Calculated properties

With r²SCAN+U, we obtain for BaFeO₂ in I4/mmm a magnetic moment of 0.00 μB/formula unit.
With MN15-L, we obtain for La₂Cr₄Si₃GeC₂ in I4mm (remark: another spin order may be lower) a total magnetic moment of 8.85 μB/formula unit.
With rev-vdW-DF2+U+SOC, we obtain for ErHBr₂ in P6₃/mmc (remark: another spin order may be lower) a net magnetic moment of 2.83 μB per formula unit.
Calculations on MgTa₂S₆ in C2/m with r2SCAN yield a net magnetisation of 0.00 μB per formula unit.
With TM, we obtain for VSnS₃Se in P3m1 (remark: another spin order may be lower) a magnetic moment of 1.14 μB/formula unit.
Calculations on B2 RuGa with revPBE+D3 yield a total magnetic moment of 0.00 μB/formula unit.
With r2SCAN, we obtain for LaTiAl₂O₆ in P4/nbm (remark: another spin order may be lower) a magnetic moment of 1.0 μB/formula unit.
With r²SCAN+rVV10, we obtain for MnFe₃Al₄ in P4/mmm (remark: doubtful: the cells may be in different spin or electronic states, so their differences needn't come from the stated change) a net moment per formula unit of 4.64 μB.
Calculations on CdFe₁₆Ge₇O₃₂ in P-43m with r²SCAN+U yield a net moment of 0.00 μB/formula unit.
Calculations on FeCoPd₄Ni₅ in Cm with r²SCAN+rVV10 (remark: another spin order may be lower) yield a magnetic moment per formula unit of 10.15 μB.
With rSCAN, we obtain for FeLa₂BiO₆ in R-3 (remark: another spin order may be lower) a net moment per formula unit of 5.0 μB.
With r2SCAN, we obtain for Li₄Lu₇HfTa₄O₂₃N in P1 a total magnetic moment per formula unit of 0.00 Bohr magnetons.